First-principles data

crystal, symmetry, method, reflectivity at 450 nm [%], reflectivity at 550 nm [%], reflectivity at 633 nm [%], reflectivity at 650 nm [%]
IrMg8, "I4/mmm, No. 139", r²SCAN, 72, 71, 70, 70
Sc3Cu8In, P3m1, r²SCAN, 53, 57, 59, 60
In4MgPd15, "P4/mmm, No. 123", r²SCAN, 60, 67, 64, 64
Ba2CuPt3Sb4, "P-4m2, No. 115", r²SCAN, 40, 41, 42, 44
Al2Pd9Sn, "P4/mmm, No. 123", r²SCAN, 62, 65, 63, 63
CaLaMg2Sn2, "P-3m1, No. 164", r²SCAN, 50, 48, 48, 48
CrFeGeMn, "F-43m, No. 216", r²SCAN, 49, 51, 47, 46
Cu3In, "Pmmn, No. 59", r²SCAN, 42, 53, 87, 89
B4LuRu, "Pbam, No. 55", r²SCAN, 45, 42, 43, 44
TiMnCoGa, Pmmm, r²SCAN, 54, 54, 55, 55
N8ScZr6, "Fm-3m, No. 225", r²SCAN, 23, 12, 18, 17
PSe2Sn6Te3, "C2/m, No. 12", r2SCAN+rVV10, 68, 71, 72, 72
Ag2BaLa2Sn2, "R-3m, No. 166", r²SCAN, 57, 56, 55, 55
Pd2Y3, "R-3, No. 148", r²SCAN, 46, 55, 57, 57
Y3Pd3Al8, C2/m, r²SCAN, 52, 55, 58, 59
NbRh5Zr2, "Pbam, No. 55", r²SCAN, 52, 54, 53, 54
In5IrSc, "P4/mmm, No. 123", r²SCAN, 53, 55, 58, 58
Pd4ScSn2Y, "R-3m, No. 166", r²SCAN, 32, 44, 54, 56
DyFe2Si2, "I4/mmm, No. 139", r²SCAN, 39, 46, 47, 47
NNiPdSr2, "P4/mmm, No. 123", r²SCAN, 51, 50, 47, 47
B2CNi2U, "I4/mmm, No. 139", r²SCAN, 50, 52, 55, 55
GaMg3Ni2, "Fd-3m, No. 227", r²SCAN, 55, 69, 69, 69
AlSbSr, "Pnma, No. 62", r2SCAN+rVV10, 48, 45, 46, 46
Sr2Pd2Bi, Immm, r2SCAN+rVV10, 42, 52, 46, 45
La2Pd6Si3, "P-62m, No. 189", r²SCAN, 54, 51, 53, 54
Er2Ni2Sn, "P4/mbm, No. 127", r²SCAN, 52, 54, 57, 57
Cu9Mg2Pr, "P63/mmc, No. 194", r²SCAN, 59, 63, 76, 77
BaPdSn3, "I4mm, No. 107", r²SCAN, 55, 58, 55, 54
Au4Ga4Sc3, "Immm, No. 71", r²SCAN, 49, 47, 49, 50
Pd2CuAl, P4/mmm, r²SCAN, 51, 60, 62, 63
GaPd7, "Fm-3m, No. 225", r²SCAN, 58, 66, 70, 71
Al4Ge2RuY2, "I4/mmm, No. 139", r²SCAN, 42, 43, 46, 48